* Cu2ZrS3 (space group C2/m, no. 12): r²SCAN bulk modulus B0 57 GPa